Within r2SCAN, the neutral point defect V_Pt in BaP3Pt2 (P21/c, no. 14) (Wyckoff position 2b (0.5, 0, 0), in the Pt-rich limit) is found to have an unrelaxed defect formation energy of 2.11 eV and a change in total magnetic moment of 0.0 μ_B.

A neutral Ru vacancy in WRu3 (P-6m2) (site 1b at 0 0 0.5, Ru-rich) was studied in r2SCAN, where its unrelaxed defect formation energy equals 2.86 eV and its change in total magnetic moment equals 0.0 μ_B.

A neutral As vacancy in CaZn2As2 (P-3m1) (As-rich) was studied in r2SCAN, where its unrelaxed defect formation energy equals 3.71 eV and its change in total magnetic moment equals 1 μ_B.

The neutral point defect V_B in AlB2-type manganese diboride (P6/mmm, no. 191) (B-rich) was studied in r2SCAN, where its unrelaxed defect formation energy equals 1.39 eV and its change in total magnetic moment equals 0.0 μ_B.

The neutral point defect V_S in BaCrS2 (P4/nmm, no. 129) (2a position, fractional coordinates 0.75, 0.25, 0, sulfur-rich environment) was studied in r2SCAN, where its unrelaxed defect formation energy equals 3.85 eV and its change in total magnetic moment equals 1.9 μ_B.

The neutral point defect V_Ru in orthorhombic ruthenium diboride (Ru-rich) was studied in r2SCAN, where its unrelaxed defect formation energy equals 4.67 eV and its change in total magnetic moment equals 0.0 μ_B.

The neutral point defect V_O in magnesium dimolybdate (P21/c, no. 14) (lattice site 4e, (x, y, z) = (0.2, 0.62, 0.91), at the O-rich chemical potential) was studied in r2SCAN, where its unrelaxed defect formation energy equals 5.34 eV and its change in total magnetic moment equals 0.0 μ_B.

The neutral point defect V_Sn in PdSnY (Pnma, no. 62) (Sn-rich) was studied in r2SCAN, where its unrelaxed defect formation energy equals 3.00 eV and its change in total magnetic moment equals 0.0 μ_B.